Computed values

crystal & space group & system & functional & remark & m$_e$* [m0] \\
\hline
Al$_5$GaInP$_7$ & R3m & (0001) in-plane biaxial strain of +2%, no out-of-plane cell relaxation & DFT (PBEsol) & - & 0.35 \\
chalcopyrite As$_2$BeSi & - & - & r2SCAN meta-GGA & - & 0.34 \\
Al$_2$InP$_3$ & C2/m & pressure: 1.5 GPa & DFT-LDA & doubtful & 0.22 \\
Na3HBrCl & P21/m & - & r2SCAN+rVV10 & - & 0.93 \\
C12H10P2Te2 & P1 & - & DFT-LDA & - & 2.62 \\
AgCsO$_3$Ti & C2/c & - & r2SCAN meta-GGA & - & 0.68 \\
C$_7$H$_5$N$_3$OS & P2$_1$/c & - & r2SCAN+rVV10 & - & 4.50 \\
Bi$_2$CdS$_4$ & R$\bar{3}$m & - & r2SCAN+D3(BJ) & - & 0.24 \\